First-principles data

Task: estimate the r2SCAN result for Ac5Ru2O12 in C2/m.
Answer: electron DOS mass mde 15 m0, effective DOS Nc (T = 300 K) 1.4e+21 cm^-3, splitting between the lowest CB and the next like-spin CB 0.08 eV, mh 2.9 m0, hole DOS effective mass 8.0 m0 and VB effective density of states at 300 K 5.7e+20 cm^-3

Q: What does r2SCAN give for Mg₅NpN₅ in C2/m, #12?
A: The electron DOS mass mde is 11 m0, the effective DOS Nc (T = 300 K) is 8.7e+20 cm^-3, the splitting between the lowest CB and the next like-spin CB is 0.00 eV, the mh is 1.5 m0, the hole DOS effective mass is 2.4 m0 and the VB effective density of states at 300 K is 9.2e+19 cm^-3.

Task: estimate the r²SCAN+rVV10 result for C₂H₈N₆NiS₂ in P2₁/c, #14.
Answer: electron DOS mass mde 6.2 m0, effective DOS Nc (T = 300 K) 3.8e+20 cm^-3, energy of the next conduction band above the lowest one 0.00 eV, mh 7.7 m0, hole DOS effective mass 14 m0 and VB effective density of states at 300 K 1.3e+21 cm^-3

Task: estimate the r²SCAN+rVV10 result for LiAcNI in R3m, #160.
Answer: electron DOS mass mde 0.30 m0, effective DOS Nc (T = 300 K) 4.2e+18 cm^-3, energy of the next conduction band above the lowest one 2.31 eV, mh 1.4 m0, hole DOS effective mass 4.5 m0 and VB effective density of states at 300 K 2.4e+20 cm^-3

Task: estimate the r²SCAN+rVV10 result for C₂₄H₂₄N₄O₄Si in P1̄, #2.
Answer: electron DOS mass mde 11 m0, effective DOS Nc (T = 300 K) 9e+20 cm^-3, energy of the next conduction band above the lowest one 0.00 eV, mh 13 m0, hole DOS effective mass 12 m0 and VB effective density of states at 300 K 1e+21 cm^-3

Task: estimate the r²SCAN+rVV10 result for C9H3DyO6 in P4322.
Answer: electron DOS mass mde 8.2 m0, effective DOS Nc (T = 300 K) 5.9e+20 cm^-3, energy of the next conduction band above the lowest one 0.00 eV, mh 29 m0, hole DOS effective mass 13 m0 and VB effective density of states at 300 K 1.1e+21 cm^-3

Task: estimate the r2SCAN result for BaPbGa4O8 in Imm2.
Answer: electron DOS mass mde 2.8 m0, effective DOS Nc (T = 300 K) 1.2e+20 cm^-3, energy of the next conduction band above the lowest one 0.88 eV, mh 5.9 m0, hole DOS effective mass 7.3 m0 and VB effective density of states at 300 K 4.9e+20 cm^-3

Q: What does r2SCAN give for Ca₂SnIrO₆ in P2₁/c, #14?
A: The electron DOS mass mde is 12 m0, the effective DOS Nc (T = 300 K) is 1.1e+21 cm^-3, the splitting between the lowest CB and the next like-spin CB is 0.00 eV, the mh is 5.3 m0, the hole DOS effective mass is 9.4 m0 and the VB effective density of states at 300 K is 7.2e+20 cm^-3.

Q: What does r²SCAN+rVV10 give for Ba₂HfSe₄ in P2₁/m, #11?
A: The electron DOS mass mde is 0.71 m0, the effective DOS Nc (T = 300 K) is 1.5e+19 cm^-3, the energy of the next conduction band above the lowest one is 0.55 eV, the mh is 1.1 m0, the hole DOS effective mass is 2.5 m0 and the VB effective density of states at 300 K is 1e+20 cm^-3.

Q: What does r2SCAN give for ordered Hf₀.₈₇₅Zr₀.₁₂₅O₂ in P1, #1?
A: The electron DOS mass mde is 4.9 m0, the effective DOS Nc (T = 300 K) is 2.7e+20 cm^-3, the energy of the next conduction band above the lowest one is 0.07 eV, the mh is 2.2 m0, the hole DOS effective mass is 2.7 m0 and the VB effective density of states at 300 K is 1.1e+20 cm^-3.

Q: What does r²SCAN+rVV10 give for KGaThCl₆ in P3̄1c, #163?
A: The electron DOS mass mde is 5.5 m0, the effective DOS Nc (T = 300 K) is 3.2e+20 cm^-3, the energy of the next conduction band above the lowest one is 0.00 eV, the mh is 1.1 m0, the hole DOS effective mass is 1.0 m0 and the VB effective density of states at 300 K is 2.7e+19 cm^-3.

Task: estimate the r²SCAN+rVV10 result for C₈H₁₈Cl₄Si₂ in P1̄, #2.
Answer: electron DOS mass mde 3.6 m0, effective DOS Nc (T = 300 K) 1.7e+20 cm^-3, energy of the next conduction band above the lowest one 0.21 eV, mh 2.6 m0, hole DOS effective mass 4.5 m0 and VB effective density of states at 300 K 2.4e+20 cm^-3

Task: estimate the r²SCAN+rVV10 result for Ba₂MnP₂ in Ibam, #72.
Answer: electron DOS mass mde 0.53 m0, effective DOS Nc (T = 300 K) 9.7e+18 cm^-3, splitting between the lowest CB and the next like-spin CB 0.16 eV, mh 1.7 m0, hole DOS effective mass 4.2 m0 and VB effective density of states at 300 K 2.1e+20 cm^-3

Q: What does r²SCAN+rVV10 give for SiBr₂F₁₀ in P2₁/c, #14?
A: The electron DOS mass mde is 2.5 m0, the effective DOS Nc (T = 300 K) is 1e+20 cm^-3, the energy of the next conduction band above the lowest one is 0.00 eV, the mh is 19 m0, the hole DOS effective mass is 22 m0 and the VB effective density of states at 300 K is 2.5e+21 cm^-3.

Task: estimate the r2SCAN result for TlVTeO₆ in P312, #149.
Answer: electron DOS mass mde 2.3 m0, effective DOS Nc (T = 300 K) 8.8e+19 cm^-3, energy of the next conduction band above the lowest one 0.90 eV, mh 0.74 m0, hole DOS effective mass 0.85 m0 and VB effective density of states at 300 K 2e+19 cm^-3

Task: estimate the r²SCAN+rVV10 result for PuSn₂F₈ in C2/m, #12.
Answer: electron DOS mass mde 21 m0, effective DOS Nc (T = 300 K) 2.4e+21 cm^-3, splitting between the lowest CB and the next like-spin CB 0.18 eV, ΔE from CBM to opposite-spin CBM 0.97 eV, mh 1.8 m0 and in-plane hole effective mass m*h,∥ 1.8 m0